Simulation summary

r2SCAN predicts that MgSnP2 in I-42d has a lowest optical phonon at the zone centre (negative if imaginary) of 90.74 cm⁻¹, a mean linear thermal expansion coefficient at 300 K of 4.056 10⁻⁶/K, a mean Grüneisen parameter at 300 K of 0.525, a heat capacity at constant pressure at 300 K of 88.48 J/(mol K) and an entropy at 298.15 K of 111.20 J/(mol K).

r2SCAN gives Nb5Ga2As in I4/mcm an energy above hull of 0.0 meV/atom, a cohesive energy of 5.62 eV/atom, a states at Fermi level of 0.25 per eV per atom, an unenhanced Sommerfeld coefficient of 4.72 mJ/(mol K²) and a density of 8.41 g/cm³.

r2SCAN, harmonic, at constant volume predicts that GaN2Y in #33 has a harmonic heat capacity at 298 K by r2SCAN of 76.8 J/(mol K).

PBEsol+DMFT gives RuCoSi in P4/nmm (+3% biaxial strain in the (001) plane, other dimensions held) an electronic heat capacity coefficient γ of 15.717 mJ/(mol K²).

PBEsol+DMFT gives Mo3Ta4 in #191 an electronic heat capacity coefficient γ of 17.367 mJ/(mol K²).

r2SCAN gives La3AuGa2 in P4/mmm an energy above hull of 78 meV/atom, a cohesive energy of 4.16 eV/atom, a states at Fermi level of 0.96 per eV per atom, an unenhanced Sommerfeld coefficient of 13.62 mJ/(mol K²), a density of 7.76 g/cm³ and a formation energy with spin-orbit coupling of -0.686 eV/atom.

PBEsol predicts that copper germanide (Cu3Ge) in #221 has a lowest optical phonon at the zone centre (negative if imaginary) of 138.2 cm⁻¹, a mean linear thermal expansion coefficient at 300 K of 17.39 10⁻⁶/K, a mean Grüneisen parameter at 300 K of 2.425, a heat capacity at constant pressure at 300 K of 99.80 J/(mol K) and an entropy at 298.15 K of 141.32 J/(mol K).

r2SCAN gives CaLaCu2 in P63/mmc an energy above hull of 55 meV/atom, a cohesive energy of 3.54 eV/atom, a states at Fermi level of 0.90 per eV per atom, an unenhanced Sommerfeld coefficient of 8.44 mJ/(mol K²) and a density of 5.41 g/cm³.